Compound, Space group, System, Method, Remark, Result
TlNdS2, R-3m, "sulfur antisite on the thallium site (STl), under the most favorable growth conditions for the defect", r2SCAN+rVV10 with HSE06 band edges, -, defect formation energy at the valence band maximum (q = 0) 1.82 eV; defect formation energy at the valence band maximum (q = -1) 1.83 eV
Y2Mo3O12, P-421m, "F on O's site, site 8f at 0.04 0.81 0.1", r2SCAN with HSE06 band edges, -, ε(+1/0) − Ev 4.20 eV; Ec − ε(+1/0) 0.82 eV
Ba2Ag2TeSeF2, P4mm, -, DFT (r2SCAN), -, largest component of the Pockels tensor 1.29 pm/V; maximum n³r 18.1 pm/V; maximum electro-optic figure of merit n³r/ε (ε along the field) 1.36 pm/V
MgRuO4, -, "(001) slab, ~10 Å thick, indexed on the ordered crystal's axes, outermost O replaced by Se", hybrid DFT (HSE06), doubtful, VBM depth below vacuum 5.78 eV
BaVOF5, Pbcm, -, DFT (r2SCAN), -, highest lattice vibrational frequency 1086 cm⁻¹; zone-center wavenumber νLO of the highest longitudinal mode 1086 cm⁻¹
YZr5Si5O20(PO4), C222, -, hybrid DFT (HSE06), -, calculated electronic band gap 5.84 eV
NiIn2S4, Imma, -, r2SCAN and PBEsol+U, -, max. polar LO freq. 367 cm⁻¹
Ru5Si3, Pbam, at 300 K, DFT (r2SCAN), -, frequency at 50% cumulative lattice thermal conductivity 67 cm⁻¹; frequency at 90% cumulative lattice thermal conductivity 176 cm⁻¹
pyrite-type CuS2, -, "(100) surface plane, S-terminated, with Cu beneath", DFT (r2SCAN), -, "shift of the outer S atoms toward the vacuum, relative to the slab midplane 0.02 Å"
YWN3, Pmc21, -, r2SCAN shifted to the HSE06 gap, -, calculated absorption onset relative to the band gap 0.47 eV; direct absorption onset at α = 10 μm⁻¹ 3.54 eV; direct optical absorption coefficient α at λ = 589 nm 0.00 per μm; ideal solar cell efficiency for a 0.5 μm thick absorber with direct absorption only 3.4 %
amorphous Zr0.8Ta0.2O2.1 on GaN, -, -, r2SCAN with hybrid band edges, a learned potential made the glass; this method failed a lab check: barrier for electrons, conduction band offset (insulator relative to the semiconductor) 1.347 eV
La3EuO4Cl4, Pmm2, -, DFT (r2SCAN), -, valence band effective density of states Nv at 300 K 1.1e+20 cm⁻³; energy separation to the next valence band of the same spin 0.03 eV; magnitude of the VBM offset between spin channels 0.34 eV
K2SCl4Br2, I4/m, "(101) surface plane, 5.7 Å thick film", hybrid DFT (HSE06), -, calculated smallest direct gap 3.103 eV
CdZnSn2As4, I-4, -, HSE06+SOC, -, intrinsic thermopower at 300 K with a scattering rate proportional to the density of states -720 μV/K; intrinsic thermopower at 600 K with a scattering rate proportional to the density of states -337 μV/K; intrinsic thermopower at 900 K with a scattering rate proportional to the density of states -213 μV/K
BaCuPd2F8, P-1, -, r2SCAN shifted to the HSE06 gap, -, direct absorption onset at α = 1 μm⁻¹ 3.24 eV; calculated absorption onset relative to the band gap 0.02 eV; direct absorption onset at α = 10 μm⁻¹ 3.25 eV; direct optical absorption coefficient α at λ = 589 nm 0.00 per μm; ideal solar cell efficiency for a 0.5 μm thick absorber with direct absorption only 2.6 %
rorisite (CaClF), P4/nmm, 600 K, DFT (r2SCAN), -, "a-axis lattice thermal conductivity of a single 100 nm grain 2.1 W m⁻¹ K⁻¹; lattice thermal conductivity along the b axis within a single 100 nm grain 2.1 W m⁻¹ K⁻¹; single-grain lattice thermal conductivity κl (c axis, 100 nm grain) 1.1 W m⁻¹ K⁻¹"